DFT results

Compound	Space group	System	Theory	Remark	Result
BaErCuS3	#63	temp. 600 K	DFT (r2SCAN)	-	κ_lat 1.4 W/m·K; isotope-pure lattice thermal conductivity (LTC) 1.4 W/m·K; lattice thermal conductivity of a polycrystal with 100 nm grains 1.2 W/m·K; lattice heat diffusivity 0.76 mm²/s; isochoric volumetric heat capacity 1.79 MJ/(m³ K); heat-capacity-weighted anharmonic linewidth-to-frequency ratio in percent 4.5
SrPt2Hg3	#191	-	DFT (PBEsol)	-	density of states N(E) averaged over approximately EF ± 0.2 eV 0.408 states/eV per atom; arithmetic mean of the Voigt and Reuss shear moduli 27.03 GPa; VRH Young's modulus 73.99 GPa; C11 106.9 GPa; C12 67.16 GPa; C13 94.13 GPa
Mg2Ni3O8	#12	-	r²SCAN+U	-	Bader volume averaged over Mg sites 5.0 Å³; Bader volume averaged over Ni sites 6.5 Å³; Bader volume averaged over O sites 12.0 Å³
beta-Si3N4	#176	pair made of a carbon atom occupying a silicon lattice site and a phosphorus atom occupying a silicon lattice site	DFT (r2SCAN)	C_Si–P_Si(-5) can rearrange into a lower defect; C_Si–P_Si(-5) has rearranged away from the named sites; the host may rearrange around C_Si–P_Si(-5); C_Si–P_Si(-5) may not be converged; some electrons of C_Si–P_Si(-5) may be the host's own	metastable (5-/4-) defect level above the top of the valence band 4.09 eV